DFT results

Task: estimate the HSE06 with spin–orbit coupling result for Al2GeS in I-42d.
Answer: intrinsic carrier concentration n$_i$ at T = 900 K 2.8e+15 cm⁻³

Q: What does r²SCAN with spin–orbit coupling give for SbSiTe3 in R-3 (remark: The undoped crystal's own electrons and holes change the coefficient by 10 μV/K or more up to 10¹⁸ per cm³ at 600 K and up to 10¹⁹ at 900 K, and the second set's often at heavier doping and lower temperature too. Those values hang on the gap, and on giving electrons and holes the same relaxation time. r2SCAN usually makes a gap too narrow. HSE06 gives these bands a gap of 0.66 eV)?
A: The intrinsic carrier concentration n$_i$ at room temperature is 2.5e+14 cm⁻³, the intrinsic carrier concentration n$_i$ at T = 600 K is 1.4e+17 cm⁻³ and the intrinsic carrier concentration n$_i$ at T = 900 K is 2e+18 cm⁻³.